DFT results

Ba$_3$Cu$_2$Si$_4$ (C2/m, monoclinic)
functional: DFT (r2SCAN)
elastic constant C$_{44}$: 34.2 GPa
elastic constant C$_{55}$: 38.3 GPa
elastic constant C$_{66}$: 35.8 GPa
elastic constant C$_{15}$: 0.0 GPa
elastic constant C$_{25}$: -5.2 GPa
elastic constant C$_{35}$: -5.7 GPa

Cr$_2$MnPd$_9$ (P4/mmm, tetragonal)
functional: DFT (r2SCAN)
elastic constant C$_{11}$: 208 GPa
elastic constant C$_{12}$: 147 GPa
elastic constant C$_{13}$: 148 GPa
elastic constant C$_{33}$: 207 GPa
elastic constant C$_{44}$: 85.8 GPa
elastic constant C$_{66}$: 86.5 GPa

Ba$_3$Bi$_2$F (Cmcm, orthorhombic)
functional: r2SCAN+rVV10
elastic constant C$_{11}$: 58.1 GPa
elastic constant C$_{12}$: 30.9 GPa
elastic constant C$_{13}$: 17.6 GPa
elastic constant C$_{22}$: 57.6 GPa
elastic constant C$_{23}$: 17.6 GPa
elastic constant C$_{33}$: 58.6 GPa

CsNaHgSe$_2$ (Cmme, orthorhombic)
functional: r2SCAN+rVV10
elastic constant C$_{44}$: 10.5 GPa
elastic constant C$_{55}$: 11.0 GPa
elastic constant C$_{66}$: 7.2 GPa

CaB12H12 (C2/c)
functional: DFT (r2SCAN)
remark: elastically unstable
elastic constant C$_{44}$: 8.7 GPa
elastic constant C$_{55}$: 16.9 GPa
elastic constant C$_{66}$: -0.6 GPa
elastic constant C$_{15}$: 0.6 GPa
elastic constant C$_{25}$: -0.6 GPa
elastic constant C$_{35}$: -2.1 GPa

MnCo$_3$Ga$_2$ (P$\bar{3}$m1, trigonal)
functional: DFT (r2SCAN)
elastic constant C$_{11}$: 328 GPa
elastic constant C$_{12}$: 110 GPa
elastic constant C$_{13}$: 85.6 GPa
elastic constant C$_{33}$: 360 GPa
elastic constant C$_{44}$: 72.6 GPa
elastic constant C$_{14}$: 47.9 GPa

Ta4Nb3W2 (C2/m)
functional: DFT (r2SCAN)
elastic constant C$_{44}$: 48.6 GPa
elastic constant C$_{55}$: 71.0 GPa
elastic constant C$_{66}$: 47.3 GPa
elastic constant C$_{15}$: 0.6 GPa
elastic constant C$_{25}$: -0.2 GPa
elastic constant C$_{35}$: 0.5 GPa

In$_2$Cr$_3$F$_8$ (P$\bar{1}$, triclinic)
functional: r2SCAN+U+rVV10
elastic constant C$_{11}$: 49.7 GPa
elastic constant C$_{12}$: 14.0 GPa
elastic constant C$_{13}$: 8.8 GPa
elastic constant C$_{22}$: 27.4 GPa
elastic constant C$_{23}$: 9.9 GPa
elastic constant C$_{33}$: 22.1 GPa

NiP4 (P21/c)
functional: DFT (r2SCAN)
elastic constant C$_{46}$: -5.3 GPa

CsBiP$_2$S$_6$ (P2$_1$, monoclinic)
functional: r2SCAN+rVV10
elastic constant C$_{11}$: 39.5 GPa
elastic constant C$_{12}$: 8.1 GPa
elastic constant C$_{13}$: 14.9 GPa
elastic constant C$_{22}$: 30.9 GPa
elastic constant C$_{23}$: 13.3 GPa
elastic constant C$_{33}$: 29.0 GPa

Hg2P2Se6 (C2/c)
functional: r2SCAN+rVV10
elastic constant C$_{46}$: -1.6 GPa

SmSnF$_7$ (P2$_1$/c, monoclinic)
functional: DFT (r2SCAN)
elastic constant C$_{44}$: 61.7 GPa
elastic constant C$_{55}$: 47.5 GPa
elastic constant C$_{66}$: 38.7 GPa
elastic constant C$_{15}$: 22.2 GPa
elastic constant C$_{25}$: -17.1 GPa
elastic constant C$_{35}$: 1.8 GPa

WAlGe (Fdd2, orthorhombic)
functional: DFT (r2SCAN)
elastic constant C$_{44}$: 63.7 GPa
elastic constant C$_{55}$: 123 GPa
elastic constant C$_{66}$: 102 GPa

Ti3VRu4 (Pmmm)
functional: DFT (r2SCAN)
elastic constant C$_{11}$: 418 GPa
elastic constant C$_{12}$: 132 GPa
elastic constant C$_{13}$: 131 GPa
elastic constant C$_{22}$: 385 GPa
elastic constant C$_{23}$: 188 GPa
elastic constant C$_{33}$: 389 GPa

ordered Sr$_{0.5}$Ca$_{0.5}$Au$_3$ (Pm$\bar{3}$, cubic)
functional: DFT (r2SCAN)
remark: elastically unstable
elastic constant C$_{11}$: 142 GPa
elastic constant C$_{12}$: 47.1 GPa
elastic constant C$_{44}$: -17.7 GPa

Eu$_3$Al$_2$As$_4$ (C2/c, monoclinic)
functional: r2SCAN+rVV10
elastic constant C$_{11}$: 108 GPa
elastic constant C$_{12}$: 25.4 GPa
elastic constant C$_{13}$: 34.2 GPa
elastic constant C$_{22}$: 130 GPa
elastic constant C$_{23}$: 24.8 GPa
elastic constant C$_{33}$: 84.7 GPa

Ca$_2$Pt$_2$Al$_3$ (C2/m, monoclinic)
functional: DFT (r2SCAN)
elastic constant C$_{44}$: 80.1 GPa
elastic constant C$_{55}$: 47.0 GPa
elastic constant C$_{66}$: 36.8 GPa
elastic constant C$_{15}$: -4.1 GPa
elastic constant C$_{25}$: -2.0 GPa
elastic constant C$_{35}$: 39.2 GPa

C$_5$H$_{12}$Br$_3$Cu$_2$N (P$\bar{1}$, triclinic)
functional: r2SCAN+rVV10
elastic constant C$_{45}$: 0.6 GPa
elastic constant C$_{46}$: 0.2 GPa
elastic constant C$_{56}$: -1.7 GPa

Sc$_2$TiZn$_6$ (P6/mmm, hexagonal)
functional: DFT (r2SCAN)
elastic constant C$_{11}$: 207 GPa
elastic constant C$_{12}$: 50.3 GPa
elastic constant C$_{13}$: 52.0 GPa
elastic constant C$_{33}$: 131 GPa
elastic constant C$_{44}$: 59.6 GPa

NaDyNiWO6 (P21)
functional: r2SCAN+U and HSE06
elastic constant C$_{11}$: 243 GPa
elastic constant C$_{12}$: 115 GPa
elastic constant C$_{13}$: 99.1 GPa
elastic constant C$_{22}$: 249 GPa
elastic constant C$_{23}$: 104 GPa
elastic constant C$_{33}$: 243 GPa

Zn$_2$MnTaO$_6$ (P1, triclinic)
functional: r2SCAN+U
elastic constant C$_{45}$: -5.9 GPa
elastic constant C$_{46}$: 0.4 GPa
elastic constant C$_{56}$: 3.3 GPa

Cu$_2$Fe$_3$Nb(PO$_4$)$_6$ (P1, triclinic)
functional: r2SCAN+U
elastic constant C$_{24}$: -5.5 GPa
elastic constant C$_{25}$: 3.4 GPa
elastic constant C$_{26}$: 30.0 GPa
elastic constant C$_{34}$: -11.7 GPa
elastic constant C$_{35}$: 13.9 GPa
elastic constant C$_{36}$: 12.7 GPa

Fe$_2$GaO$_2$(BO$_3$) (Pbam, orthorhombic)
functional: r2SCAN+U
elastic constant C$_{11}$: 325 GPa
elastic constant C$_{12}$: 139 GPa
elastic constant C$_{13}$: 110 GPa
elastic constant C$_{22}$: 329 GPa
elastic constant C$_{23}$: 115 GPa
elastic constant C$_{33}$: 240 GPa

Sr$_2$RhIrO$_8$ (P$\bar{1}$, triclinic)
functional: DFT (r2SCAN)
elastic constant C$_{11}$: 74.6 GPa
elastic constant C$_{12}$: 48.4 GPa
elastic constant C$_{13}$: 49.3 GPa
elastic constant C$_{22}$: 211 GPa
elastic constant C$_{23}$: 50.9 GPa
elastic constant C$_{33}$: 127 GPa

ZnNi4O5 (Immm)
functional: r2SCAN+U
elastic constant C$_{11}$: 341 GPa
elastic constant C$_{12}$: 132 GPa
elastic constant C$_{13}$: 155 GPa
elastic constant C$_{22}$: 368 GPa
elastic constant C$_{23}$: 130 GPa
elastic constant C$_{33}$: 337 GPa

BaGeP (P2$_1$/m, monoclinic)
functional: r2SCAN+rVV10
elastic constant C$_{44}$: 15.9 GPa
elastic constant C$_{55}$: 13.3 GPa
elastic constant C$_{66}$: 37.8 GPa
elastic constant C$_{15}$: -2.0 GPa
elastic constant C$_{25}$: 4.7 GPa
elastic constant C$_{35}$: -8.2 GPa

wolframite-type MnMoO4 (P2/c)
functional: r2SCAN+U
elastic constant C$_{11}$: 198 GPa
elastic constant C$_{12}$: 85.9 GPa
elastic constant C$_{13}$: 104 GPa
elastic constant C$_{22}$: 170 GPa
elastic constant C$_{23}$: 88.9 GPa
elastic constant C$_{33}$: 259 GPa

MnCuP (Pnma, orthorhombic)
functional: DFT (r2SCAN)
elastic constant C$_{11}$: 164 GPa
elastic constant C$_{12}$: 47.9 GPa
elastic constant C$_{13}$: 70.3 GPa
elastic constant C$_{22}$: 174 GPa
elastic constant C$_{23}$: 69.6 GPa
elastic constant C$_{33}$: 208 GPa

SrSn2O3 (Pcca)
functional: r2SCAN+rVV10
remark: elastically unstable
elastic constant C$_{11}$: 92.4 GPa
elastic constant C$_{12}$: 6.0 GPa
elastic constant C$_{13}$: 31.6 GPa
elastic constant C$_{22}$: 18.4 GPa
elastic constant C$_{23}$: 5.5 GPa
elastic constant C$_{33}$: 46.9 GPa

YZrTe$_4$ (P2/m, monoclinic)
functional: r2SCAN+rVV10
elastic constant C$_{46}$: -3.5 GPa

Y2AlGe2 (P4/mbm)
functional: DFT (r2SCAN)
elastic constant C$_{11}$: 119 GPa
elastic constant C$_{12}$: 51.3 GPa
elastic constant C$_{13}$: 61.5 GPa
elastic constant C$_{33}$: 157 GPa
elastic constant C$_{44}$: 82.4 GPa
elastic constant C$_{66}$: 37.3 GPa

KNiP3O9 (R3)
functional: r2SCAN+U and HSE06
elastic constant C$_{11}$: 91.3 GPa
elastic constant C$_{12}$: 31.7 GPa
elastic constant C$_{13}$: 8.4 GPa
elastic constant C$_{33}$: 89.4 GPa
elastic constant C$_{44}$: 39.8 GPa
elastic constant C$_{14}$: 1.0 GPa